{"compound": "ordered CdTe0.75S0.25", "space_group": "Pmm2", "system": "sulfur on the tellurium site, Wyckoff position 2g (0, 0.26, 0.77), chemical potential limit giving the lowest defect formation energy", "method": "r2SCAN+rVV10 with HSE06 band edges", "formation energy with the Fermi level at midgap [eV]": 0.12}